* EuAuIn₄ (space group Cmcm), (010) surface plane, outermost layer half a plane of In, subsurface In: r2SCAN WF 4.14 eV